With DFT (r2SCAN), we obtain for Nb₂CaO₄ [Pbcm] an elastic constant (C44) of 34.7 GPa, an elastic constant (C55) of 133 GPa and an elastic constant (C66) of 62.0 GPa.
Calculations on SnY₂N [R3̄m] with DFT (r2SCAN) yield a reflectance (450 nm) of 54 %, a reflectance (550 nm) of 51 %, a reflectance (633 nm) of 53 % and a reflectance (650 nm) of 53 %.
Calculations on p-type conduction in AlGaBaSe₄ [P4/nbm] with HSE06+SOC yield a Seebeck coefficient at 300 K (doping 1e+18 per cm³) of 536 μV/K, a Seebeck coefficient at 300 K (doping 1e+19 per cm³) of 343 μV/K, a Seebeck coefficient at 300 K (doping 1e+20 per cm³) of 177 μV/K and a Seebeck coefficient at 300 K (doping 1e+21 per cm³) of 56 μV/K.
With DFT (r2SCAN), we obtain for ZnSe [R3m] (at 300 K) a lattice thermal conductivity within one 100 nm grain (a) of 7.3 W/(m K), a lattice thermal conductivity within one 100 nm grain (b) of 7.3 W/(m K) and a lattice thermal conductivity within one 100 nm grain (c) of 6.1 W/(m K).